Task: estimate the r2SCAN result for Na2PtF6 [P42/mnm].
Answer: effective mass of electrons 4.70 m_e

Q: What does r2SCAN give for Ga4YLi [P-6m2, no. 187]?
A: The average imaginary part of the interband relative permittivity (800–2500 nm) is 17.

Task: estimate the HSE06 result for F-43m ZnS(110) on F-43m AlP(110) (remark: this method missed its lab check).
Answer: conduction band discontinuity ΔEc (positive if higher in ZnS) 0.43 eV

Q: What does PBEsol give for HgPtF6 [R-3, no. 148] (remark: without LO-TO splitting)?
A: The maximum zone-center phonon frequency (no LO-TO splitting) is 575 1/cm.

Q: What does r²SCAN+rVV10 give for iodyl disulfate [Pna2_1, no. 33]?
A: The effective mass of electrons is 2.70 m_e.

Task: estimate the r2SCAN result for MgInSn2 [P4/mmm].
Answer: bulk modulus B0 46 GPa

Q: What does r2SCAN give for YRuRhSn [F-43m]?
A: The average Bader volume per Y atom is 13.0 Å^3, the average Bader volume per Ru atom is 19.9 Å^3, the average Bader volume per Rh atom is 19.8 Å^3 and the average Bader volume per Sn atom is 18.3 Å^3.

Task: estimate the r2SCAN result for MgCdZn2S4 [Amm2].
Answer: calculated electronic band gap 2.42 eV

Q: What does r2SCAN give for WAg3O3F3 [R3, no. 146] (remark: signs depend on the cell's orientation)?
A: The SHG coefficient d33 is -4.41 pm/V, the SHG coefficient d31 is 4.28 pm/V, the SHG coefficient d22 is -3.36 pm/V and the SHG coefficient d11 is 2.82 pm/V.

Q: What does r2SCAN give for Ni4MgLa [F-43m, no. 216]?
A: The bulk modulus B0 is 118 GPa.

Task: estimate the r²SCAN+rVV10 result for C21H30CuF6Sb [R3, no. 146].
Answer: bulk modulus B0 14 GPa

Task: estimate the r²SCAN with HSE06 band edges result for a S_i center in Al5As3S3 [Pmm2, no. 25] (in the growth that favours it most) (remark: further charges may be stable).
Answer: energy of defect formation with the Fermi level at the gap centre 2.49 eV

Task: estimate the r²SCAN+rVV10 with HSE06 band edges result for a SiC2N4(111)/Sr2Ge(010) junction.
Answer: valence band discontinuity ΔEv (positive if higher in SiC2N4) -3.63 eV and conduction band discontinuity ΔEc (positive if higher in SiC2N4) 1.15 eV

Task: estimate the r²SCAN + spin-orbit coupling result for p-type conduction in Cd2As3I [C2/c, no. 15] (remark: The undoped crystal's own electrons and holes change the coefficient by 10 μV/K or more up to 10¹⁸ per cm³ at 900 K, and the second set's often at heavier doping and lower temperature too. Those values hang on the gap, and on giving electrons and holes the same relaxation time. r2SCAN usually makes a gap too narrow. HSE06 gives these bands a gap of 1.44 eV).
Answer: Seebeck coefficient (1e+18 cm⁻³ doping, 300 K) 504 uV/K, Seebeck coefficient (1e+19 cm⁻³ doping, 300 K) 310 uV/K, Seebeck coefficient (1e+20 cm⁻³ doping, 300 K) 148 uV/K and Seebeck coefficient (1e+21 cm⁻³ doping, 300 K) 79 uV/K

Task: estimate the r2SCAN result for TiCaK2O4 [Pmn2_1, no. 31].
Answer: E above hull 83 meV per atom, cohesive energy of the solid 5.19 eV atom⁻¹ and density 2.58 g/cm³

Q: What does r²SCAN + spin-orbit coupling give for electrons in SrZnTeO5 [C2/c]?
A: The maximum S²σ/τ at room temperature is 2.5 ×10¹⁰ W/(m K² s), the maximum S²σ/τ at 600 K is 6.8 ×10¹⁰ W/(m K² s) and the maximum S²σ/τ at 900 K is 12 ×10¹⁰ W/(m K² s).